DFT results

- non-crystalline Sr$_{20}$Ti$_{20}$O$_{60}$, Cu interstitial defect, mean over sites: DFT (r2SCAN) (remark: the same calculation in HSE06 failed its lab check; a learned potential made the glass) transition level above valence band (+3/+2) 0.23 eV, transition level above valence band (+2/+1) 1.24 eV, transition level above valence band (+1/0) 3.32 eV, transition level above valence band (0/-1) 3.41 eV, transition level above valence band (+1/-1) 3.36 eV
- Y3PS2 (Immm): hybrid DFT (HSE06) calculated band gap 0.0 eV
- cubic perovskite strontium chromite: DFT (r2SCAN) calculated band gap 0.0 eV
- ErSeI (Pmmn), holes in the valence band: r2SCAN + SOC highest power factor over relaxation time (with a coefficient of at least 100 microvolt per K, 300 K) 9.5 ×10¹⁰ W/(m K² s)
- Al$_2$CuAgS$_4$ (I-42m), vacancy on the Ag sublattice, in the growth that favours it most: r2SCAN with HSE06 band edges formation energy with Fermi level at valence band top (charge 0) 0.56 eV, formation energy with Fermi level at valence band top (charge -1) 0.81 eV
- Ac2CuRuO6 (I4/m): DFT (r2SCAN) states at Fermi level with spin-orbit coupling 0.18 per eV per atom
- Ba$_2$Sc$_2$B$_4$O$_{11}$(101) surface (C2/c), outermost layer a half layer of ScO$_2$, subsurface BO, from the bulk band edges: hybrid DFT (HSE06) surface ionization energy 6.9 eV
- ordered NiGe$_{0.25}$Si$_{0.75}$(100) surface (Pmn2$_1$), 8.3 Å film: hybrid DFT (HSE06) work function 4.8 eV
- CuRh$_3$Sr$_2$ (R-3m): DFT (r2SCAN) nearest neighbours (Rh–Cu) 2.70 Å, nearest neighbours (Sr–Rh) 3.17 Å
- Cd$_4$OS$_3$ (Pmn2$_1$), Na-for-Cd substitution: r2SCAN, against HSE06's band edges defect's donor level, below the conduction-band bottom 1.08 eV, defect's deepest level, from the nearer band edge 0.69 eV, dopant acceptor level above the valence-band top 0.69 eV
- LaPbO (P4/nmm): r2SCAN+rVV10 volume 24 Å³/atom
- IrMoTiZr (F-43m): DFT (r2SCAN) bulk modulus 201 GPa
- CdAg$_4$Cl$_8$ (R-3): r2SCAN+rVV10 energy of formation -0.8 eV/atom
- MoCoAs$_2$ (P6$_3$/mmc): DFT-PBEsol volume 15 Å³/atom
- SnCaGeO$_5$ (P-1): DFT (r2SCAN) energy of formation -2.3 eV/atom
- BaLaGa3O7 (Cmm2): DFT (r2SCAN) net moment 0.0 μB/atom